DFT results

* Ca3Pd4Bi8 (space group Pbam): r²SCAN+rVV10 interband ε2 (0.5 eV) 83, interband ε2 (0.75 eV) 53, interband ε2 (1 eV) 38, interband ε2 (1.25 eV) 34, interband ε2 (1.5 eV) 28, interband ε2 (2 eV) 18
* Ce3CBi (space group Pm-3m): r²SCAN interband ε2 (3 eV) 12, interband ε2 (5 eV) 9.7